Compound, Method, Work of separation [J/m²], Shortest distance across [Å], Contact potential [eV]
"Sn(100) [I4₁/amd]/La₂BiO₂(103) [I4/mmm] interface, fit 2", r2SCAN+rVV10, 0.752, 2.21, 0.515